Calculated properties

Q: What does r²SCAN give for an ordered TcGa0.5Al0.5Ge0.5Si0.5(101) slab (P4mm, #99) (remark: may be polar)?
A: The surface energy γ is 2.31 J m-2.

Task: estimate the r2SCAN+rVV10 result for rhombohedral tungsten disulphide (at 600 K).
Answer: median vg of heat-carrying phonons along the κ_max direction 2.5 km s⁻¹ and median phonon lifetime (heat-carrying modes, κ_max direction) 31 ps

Q: What does HSE06 + SOC give for the junction between GaAs and AlAsSb (Sb content 12.5%) (substrate: GaAs(110))?
A: The conduction-band edge of the second layer above that of the first layer is 0.028 eV, the valence-band edge of the first layer above that of the second layer is 0.267 eV, the calculated band gap Eg of the first layer is 1.304 eV and the calculated band gap Eg of the second layer is 1.599 eV.

Task: estimate the r²SCAN result for CaPd8Cu4 (I4/mmm, #139).
Answer: ρλ along the worst axis 15.6 ×10⁻¹⁶ Ω m²

Q: What does r²SCAN give for NbB3 (C2/c)?
A: The imaginary part of the interband dielectric function averaged over 800–2500 nm is 48.1, the spectrally averaged (700–1350 nm) volume-normalised absorption of a small nanosphere in water is 4.6 μm² per μm³ and the spectrally averaged (400–700 nm) volume-normalised absorption of a small nanosphere in water is 16.1 μm² per μm³.

Task: estimate the r2SCAN+rVV10 result for LaVS4 (P21/m, #11).
Answer: calculated smallest valence-to-conduction band separation at the same k-point 0.79 eV

Q: What does r²SCAN give for Sr23SnNb4O32 (Cm)?
A: The bulk modulus is 89 GPa.

Q: What does r²SCAN give for the (001) surface of ScTaRu2 (P4/mmm) (ending in half a plane of Sc over Ru)?
A: The work function is 2.67 eV.

Q: What does r2SCAN+rVV10 give for SrZnSb2 (Pnma, #62)?
A: The dNN(Zn–Sb) is 2.74 Å, the nearest-neighbour spacing d(Sb–Sb) is 2.92 Å and the dNN(Sr–Sb) is 3.40 Å.

Q: What does r²SCAN give for Ag2Zn6Ga3 (P-1)?
A: The real permittivity ε′ at 633 nm is -29 and the ε2 at 633 nm is 26.

Task: estimate the PBEsol result for MgZrNi2 (Fm-3m, #225) (+0.75% shear strain between [001] and [110]).
Answer: wavenumber of the lowest-lying optical phonon at the Brillouin zone centre (negative if imaginary) 116.9 1/cm

Task: estimate the r²SCAN result for Li3Er3SnS8 (R-3m, #166) (remark: 4f levels left out).
Answer: distance to the convex hull 15 meV/atom, density 4.73 g/cc and formation energy per atom including spin-orbit coupling -1.786 eV per atom

Task: estimate the PBEsol result for MnAu2Sn (Fm-3m, #225) (+1.5% uniaxial strain along [111], other dimensions held).
Answer: magnetization M 1.04 Bohr magnetons per atom

Q: What does HSE06 give for beryllium polonide (P63mc, #186)?
A: The calculated smallest valence-to-conduction band separation at the same k-point is 2.47 eV, the calculated Eg^SOC is 1.51 eV and the calculated lowest direct energy gap with spin–orbit effects is 1.61 eV.

Task: estimate the HSE06 result for an Al vacancy in aluminium tantalate (C2/m, #12) (remark: further charges may be stable).
Answer: (+1/−1) thermodynamic transition level above the valence band edge 1.67 eV, (+1/−1) thermodynamic transition level below the conduction band edge 4.07 eV, (−1/−3) thermodynamic transition level above the valence band edge 2.22 eV and (−1/−3) thermodynamic transition level below the conduction band edge 3.52 eV

Task: estimate the r²SCAN result for BaRuSi (P4/nmm, #129).
Answer: Vzz at the Ba nucleus -6.32 ×10²¹ V/m², EFG asymmetry parameter η at the Ba site 0.00, modulus of the barium nuclear quadrupole coupling e²Qq/h 36.1 MHz, highest Ba NQR frequency 18.0 MHz, Vzz at the Ru nucleus 9.84 ×10²¹ V/m² and EFG asymmetry parameter η at the Ru site 0.00

Task: estimate the r2SCAN+rVV10 result for Sb2TeS5 (P21/m).
Answer: bulk modulus 16 GPa

Task: estimate the r2SCAN+rVV10 result for C10H10Cl6N2Pt (Ibam, #72).
Answer: distance to the convex hull 173 meV/atom, cohesive energy 4.57 eV per atom, density 2.63 g/cc and formation energy per atom including spin-orbit coupling -0.294 eV per atom

Q: What does r²SCAN give for a NbO/SiGe(001) Schottky contact?
A: The interfacial energy is 0.20 J m-2.

Q: What does r²SCAN give for Fe7Ta3O18 (P312, #149)?
A: The magnetisation with non-collinear order allowed is 0.00 T and the m_net per magnetic atom (spins free to rotate) is 0.00 μ_B.

Q: What does HSE06 give for Rb2Si2O5 (C2/c) (temperature: 300)?
A: The lattice thermal conductivity along the most conductive direction at 300 K from the Boltzmann transport equation with HSE06 is 0.54 W/mK, the isotropic average of κl at 300 K in the absence of isotopic disorder (HSE06 Boltzmann transport calculation) is 0.49 W/mK, the proportion of heat-carrying phonon scattering due to 4-phonon interactions at 300 K (Peierls-Boltzmann equation, HSE06 hybrid functional) is 26.5 %, the Λ50 at 300 K (phonon BTE, HSE06) is 1.7 nm, the κL along a at 300 K (HSE06, BTE) is 0.51 W/mK and the κph,b (300 K, HSE06 BTE) is 0.49 W/mK.

Task: estimate the r²SCAN result for a CaAgF4(112) slab (I4/mcm, #140).
Answer: VBM depth below vacuum 7.24 eV

Q: What does r2SCAN+rVV10 give for C6H20Cl4N4 (C2/m, #12)?
A: The Cl 3p orbital occupancy per atom is 5.7 and the centroid of the occupied Cl 3p PDOS (E_VBM = 0) is -0.86 eV.

Q: What does r2SCAN+rVV10 give for Ba3Bi2Se6 (C2/m, #12)?
A: The pressure coefficient of the band gap dE_g/dP is 7.2 meV/GPa, the calculated slope of Eg versus the natural logarithm of volume is -0.30 eV, the calculated derivative of the smallest direct gap with respect to ln V is 0.39 eV and the bulk modulus of elasticity is 42.1 GPa.

Q: What does PBEsol+SOC give for K2H2S (C2/c, #15)?
A: The wavenumber of the lowest-lying optical phonon at the Brillouin zone centre (negative if imaginary) is -109.3 1/cm.

Task: estimate the r2SCAN+rVV10 result for AgSeS5 (P-1, #2).
Answer: distance to the convex hull 120 meV/atom, cohesive energy 2.96 eV per atom and density 3.20 g/cc

Task: estimate the r²SCAN result for Ta6Ga5 (P63/mmc, #194).
Answer: bulk modulus 176 GPa

Task: estimate the r²SCAN result for Mg2AgAu (Fm-3m, #225).
Answer: imaginary dielectric function ε2 (interband only) at 3 eV 3.5 and imaginary dielectric function ε2 (interband only) at 5 eV 3.9

Q: What does r²SCAN give for Tl3Al7S12 (P21, #4)?
A: The CBM effective mass is 2.20 m_e.

Q: What does rVV10 give for MoSnS2Se2 (C2/m) (remark: without LO-TO splitting)?
A: The highest optical phonon frequency at Γ is 300 1/cm.

Task: estimate the r2SCAN+rVV10 result for osmium pentafluoride (P21/c, #14).
Answer: calculated band gap Eg 1.64 eV

Q: What does vdW-DF-cx give for Sr6Bi3IBr2 (C2/m, #12)?
A: The calculated minimum direct band gap is 0.763 eV.